Within HSE06 with independent particles, Ba2AmZrO6 (P4/mmm) is found to have an ε∞ (HSE06-IPA) of 4.15 and an optical absorption coefficient at 193 nm (HSE06 bands) of 34.36 per μm.